{"compound": "PbZrO2Se", "space_group": "P4/mmm", "method": "PET-OMat-S (machine-learned potential)", "unit cell volume [Å³]": 96.66, "number of atoms in the cell": 5, "volume per atom [Å³]": 19.33}
{"compound": "Ag3Ga3Sn", "space_group": "P6_3/mmc", "method": "r2SCAN", "unit cell volume [Å³]": 275.7, "number of atoms in the cell": 14}
{"compound": "TiPd2Zn", "space_group": "Fm-3m", "method": "r2SCAN", "unit cell volume (16 atoms) [Å³]": 235.4}
{"compound": "Hf3Ta2Ge3C", "space_group": "P6_3/mcm", "method": "r2SCAN", "unit cell volume (Z = 2) [Å³]": 289.1}
{"compound": "MgPtAgGa", "space_group": "F-43m", "method": "PBE", "unit cell volume [Å³]": 265.6, "number of atoms in the cell": 16, "volume per atom [Å³]": 16.60}
{"compound": "ReTi2S2Se4", "space_group": "P3m1", "method": "r²SCAN+D3(BJ)", "unit cell volume [Å³]": 191.5, "number of atoms in the cell": 9, "volume per atom [Å³]": 21.28}
{"compound": "SrCa4Ni17As8", "space_group": "Amm2", "method": "PBE", "unit cell volume (60 atoms) [Å³]": 918.6}
{"compound": "α′-Ag3In", "method": "PBEsol", "unit cell volume (4 atoms) [Å³]": 70.86, "volume per atom [Å³]": 17.71}
{"compound": "KNa2SrPd6B2", "space_group": "P6/mmm", "method": "r2SCAN", "unit cell volume (Z = 1) [Å³]": 222.7, "volume per atom [Å³]": 18.56}
{"compound": "Na2InGaTe4", "space_group": "Amm2", "method": "SevenNet-l3i5 (machine-learned potential)", "unit cell volume (16 atoms) [Å³]": 604.3, "volume per atom [Å³]": 37.77}
{"compound": "Hf2Au3In3", "space_group": "Amm2", "method": "SevenNet-l3i5 (machine-learned potential)", "unit cell volume (Z = 2) [Å³]": 323.3}
{"compound": "PbMn2SeTe2", "space_group": "Imm2", "method": "r2SCAN", "unit cell volume (12 atoms) [Å³]": 411.1}
{"compound": "In2S2Se", "space_group": "Cc", "method": "HISS+SOC", "unit cell volume [Å³]": 560.0, "number of formula units Z": 4, "volume per atom [Å³]": 28.00}
{"compound": "HfZr2Zn3Al6", "space_group": "C2/m", "method": "r2SCAN", "unit cell volume [Å³]": 398.1, "number of formula units Z": 2}
{"compound": "Zn3Zr2TiN6", "space_group": "P31m", "method": "HSE06", "unit cell volume (Z = 1) [Å³]": 140.8, "volume per atom [Å³]": 11.73}
{"compound": "Ru2AgNiAl4", "space_group": "P4mm", "method": "r2SCAN", "unit cell volume [Å³]": 109.2, "number of atoms in the cell": 8}
{"compound": "C15 TaCo2", "space_group": "Fd-3m", "method": "RPBE", "unit cell volume [Å³]": 310.6, "number of formula units Z": 8}
{"compound": "CaSnS2", "space_group": "P4/mmm", "method": "r2SCAN", "unit cell volume [Å³]": 95.45, "number of atoms in the cell": 4}
{"compound": "BaSrTe2", "space_group": "R-3m", "method": "PET-OMat-S (machine-learned potential)", "unit cell volume (hexagonal axes) [Å³]": 494.6, "number of formula units Z": 3, "volume per atom [Å³]": 41.21}
{"compound": "PbAgO2", "space_group": "P4/mmm", "method": "r2SCAN", "unit cell volume [Å³]": 60.82, "number of formula units Z": 1}
{"compound": "Sr2YNbO6", "space_group": "P21/c", "method": "LDA", "unit cell volume (Z = 2) [Å³]": 269.4}
{"compound": "GeTi2SnO8", "space_group": "R3m", "method": "PBEsol", "unit cell volume (hexagonal axes) [Å³]": 881.2, "number of formula units Z": 3}
{"compound": "PbSO4", "space_group": "Pmn2_1", "method": "PBE", "unit cell volume (Z = 2) [Å³]": 188.3}
{"compound": "Ba3Ho2P4S16", "space_group": "Pbcn", "method": "optB86b-vdW", "unit cell volume [Å³]": 2438, "number of atoms in the cell": 100}